Computed values

At the r2SCAN level, RhTi2Te4 (C2/m, monoclinic) shows a Rh-4d N(EF) per eV per Rh atom of 0.64, a Ti-3d N(EF) per eV per Ti atom of 0.91, a Te-5s N(EF) per eV per Te atom of 0.020 and a Te-5p N(EF) per eV per Te atom of 0.16.